First-principles data

With DFT-PBEsol, we obtain for Ca2CuO3 (Immm) a conventional cell volume (12 atoms) of 147.3 Å³.

With DFT-r2SCAN, we obtain for K2Na2Gd4Nb2O13 (C2/c) a conventional cell volume (Z = 4) of 1351 Å³.

Calculations on Pb2SeS3 (Fmm2) with DFT-r2SCAN yield a conventional cell volume of 593.0 Å³ and a number of formula units Z of 4.

Calculations on Sc2Rh5B2Sb (P4/mbm) with DFT-PBEsol yield a conventional cell volume of 272.6 Å³, a number of atoms in the cell of 20 and a volume per atom of 13.63 Å³.

With DFT-r2SCAN, we obtain for CsKTeI4 (P-1) a conventional cell volume (Z = 1) of 356.6 Å³.

With DFT-HSE06, we obtain for Ru2Co (C2/c) (remark: doubtful: the cell isn't fully relaxed) a conventional cell volume (Z = 4) of 154.6 Å³.

Calculations on La3Co2Sn7 (Cmmm) with SevenNet-l3i5 (machine-learned potential) yield a conventional cell volume of 600.0 Å³ and a number of formula units Z of 2.

Calculations on Mg2HgSeTe2 (P1) with DFT-PBEsol (remark: doubtful: it relaxed to a cell whose proportions differ from the given one's by over 8%) yield a conventional cell volume of 187.6 Å³ and a number of atoms in the cell of 6.